PdSb2(100) (Pa-3) on a ZnF2(110) (P42/mnm) substrate | r2SCAN+rVV10 | minimum atom–atom distance between film and substrate: 2.83 Å | dipole-induced potential shift at the interface: -1.60 eV
Ag(111) (Fm-3m) on an InGaO3(0001) (P63/mmc) substrate | r2SCAN+rVV10 | minimum atom–atom distance between film and substrate: 2.35 Å | dipole-induced potential shift at the interface: 0.354 eV
ScPt(110) (Pm-3m) on a KH(100) (Fm-3m) substrate, lattice match 2 | r2SCAN+rVV10 | minimum atom–atom distance between film and substrate: 2.07 Å | dipole-induced potential shift at the interface: 2.84 eV
Au(111) (Fm-3m) on a Bi4Te3(10-14) (R-3m) substrate | r2SCAN+rVV10 | minimum atom–atom distance between film and substrate: 2.71 Å | dipole-induced potential shift at the interface: 0.905 eV